Crystal, Space group, Theory, Remark, Result
ordered ZrSe0.75Te1.25, No. 6, PBE, -, theoretical E_gap 0.0 eV
ordered Sn0.5Ge0.5, No. 186, PET-OMat-S (machine-learned potential), -, mean atomic volume 30 Å^3/atom
L11 PtCu, No. 166, "r2SCAN+rVV10, from the optical spectrum", -, Drude plasma frequency 7.22 eV
PbHfF8, No. 38, r2SCAN+rVV10, -, mean atomic volume 11 Å^3/atom
Zn3STe2, No. 119, PET-MAD-S 1.6+D3(BJ) (machine-learned potential), -, bulk modulus B 57 GPa
LiAuAs2I8, No. 2, r2SCAN, -, net magnetic moment μ 0.0 μB per atom
In2GaP2As, I-4m2, PET-OMat-S (machine-learned potential), -, mean atomic volume 25 Å^3/atom
Na2PtTe2, Immm, r2SCAN+rVV10, without LO-TO splitting, ω_max(Γ) 190 1/cm